DFT results

TiVGeSi3 in C2 by DFT (PBE) → cell volume V 167.9 Å³, number of formula units Z 2
RbYCr2O6 in P4/mmm by DFT (PBE) → cell volume V 112.7 Å³, number of atoms in the cell 10
BiSbSTe2 in R3m by PBE+D3(BJ) → cell volume V (hexagonal axes, Z = 6) 886.2 Å³
HfSi3C4 in R3m by MACE-MPA-0 (machine-learned potential) → cell volume V (hexagonal axes) 287.6 Å³, number of formula units Z 3
ordered Cd0.5Zn0.5S0.25Se0.75 in R3m by HISS+SOC → cell volume V (hexagonal axes, 24 atoms) 591.9 Å³
2H-BaNiO3 by DFT (r2SCAN) → cell volume V 132.2 Å³, number of atoms in the cell 10
PtSnO4 in Pmc21 by DFT (r2SCAN) → cell volume V (12 atoms) 147.4 Å³
ZrPtPd2 in P4/mmm by DFT (PBEsol) → cell volume V (Z = 1) 62.92 Å³